Calculated properties

Task: estimate the PBEsol+DMFT result for TaRuPt4 in F-43m (on the lattice of TaRuNi4).
Answer: Sommerfeld coefficient γ 15.768 mJ/(mol K²)

Q: What does PET-OMAD-S (machine-learned potential) give for GaAl2N3 in Cmc21?
A: The lowest zone-center optical phonon frequency (negative if imaginary) is 168.5 cm⁻¹, the average linear CTE at room temperature is 3.417 ×10⁻⁶ K⁻¹, the Grüneisen constant γ at room temperature is 0.782, the molar heat capacity at constant pressure and 300 K is 97.80 J/(mol K) and the entropy at 298.15 K is 74.76 J/(mol K).

Task: estimate the r2SCAN, harmonic, at constant volume result for Cu$_{2}$CdGeTeSe$_{3}$ in No. 8.
Answer: C$_{V}$(298 K) from r2SCAN harmonic phonons 191.2 J/(mol K)

Task: estimate the r2SCAN meta-GGA result for Hf2FeCoRh2Al2 in P-4m2.
Answer: distance to the convex hull 31 meV/atom, energy of cohesion 5.77 eV/atom, electronic density of states at the Fermi level N(E$_{F}$) 0.16 per eV per atom, γ$_{bare}$ 3.04 mJ/(mol K²), mass per unit volume 10.47 g/cm^3 and E$_{form}$ (SOC) -0.751 eV/atom

Task: estimate the r2SCAN meta-GGA result for ZrIr in No. 63.
Answer: isochoric molar heat capacity at 50 K 18.0 J/(mol K), isochoric molar heat capacity at 100 K 35.6 J/(mol K), isochoric molar heat capacity at 200 K 45.4 J/(mol K), isochoric molar heat capacity at 298 K 47.8 J/(mol K), isochoric molar heat capacity at 600 K 49.4 J/(mol K) and isochoric molar heat capacity at 1000 K 49.6 J/(mol K)

Q: What does r2SCAN meta-GGA give for Fe6Ge2C in P4/mmm?
A: The distance to the convex hull is 155 meV/atom, the energy of cohesion is 4.73 eV/atom, the electronic density of states at the Fermi level N(E$_{F}$) is 0.46 per eV per atom, the γ$_{bare}$ is 9.81 mJ/(mol K²) and the mass per unit volume is 7.78 g/cm^3.

Q: What does r2SCAN meta-GGA give for Nb$_{3}$Rh$_{2}$Pt$_{3}$ in No. 47?
A: The distance to the convex hull is 60 meV/atom, the energy of cohesion is 6.52 eV/atom, the electronic density of states at the Fermi level N(E$_{F}$) is 0.64 per eV per atom, the γ$_{bare}$ is 12.16 mJ/(mol K²), the mass per unit volume is 14.27 g/cm^3 and the E$_{form}$ (SOC) is -0.617 eV/atom.

Task: estimate the r2SCAN+rVV10 result for GdScBr$_{6}$ in No. 5.
Answer: isochoric molar heat capacity at 50 K 96.8 J/(mol K), isochoric molar heat capacity at 100 K 152.8 J/(mol K), isochoric molar heat capacity at 200 K 184.8 J/(mol K), isochoric molar heat capacity at 298 K 192.8 J/(mol K), isochoric molar heat capacity at 600 K 197.6 J/(mol K) and isochoric molar heat capacity at 1000 K 199.2 J/(mol K)

Task: estimate the PBEsol+DMFT result for FePt3B2 in Fmm2 (on the lattice of FeNi3B2).
Answer: Sommerfeld coefficient γ 11.460 mJ/(mol K²)

Task: estimate the r2SCAN meta-GGA result for Mg6Pd2Ag in P-3m1.
Answer: distance to the convex hull 41 meV/atom, energy of cohesion 2.74 eV/atom, electronic density of states at the Fermi level N(E$_{F}$) 0.34 per eV per atom, γ$_{bare}$ 7.20 mJ/(mol K²) and mass per unit volume 4.79 g/cm^3

Task: estimate the r2SCAN+rVV10 result for BaEuAsI in No. 160.
Answer: distance to the convex hull 17 meV/atom, energy of cohesion 3.98 eV/atom, electronic density of states at the Fermi level N(E$_{F}$) 0.29 per eV per atom, γ$_{bare}$ 2.76 mJ/(mol K²), mass per unit volume 5.56 g/cm^3 and E$_{form}$ (SOC) -1.693 eV/atom

Q: What does PBEsol+DMFT at 600 K with a fixed double counting give for SrNi$_{2}$P$_{4}$ in No. 70?
A: The magnetic-ion character at the poorer band edge in DMFT, set to 0 if gapless or if a wide band determines the gap is 0.00 % and the electronic heat capacity coefficient by DMFT is 7 mJ/(mol K²).